Calculated properties

HSE run on RbLiSbCl6 (P312) finished: sizes of the largest moments within atomic spheres (Sb) = 0.19 μB, sizes of the largest moments within atomic spheres (Cl) = 0.11 μB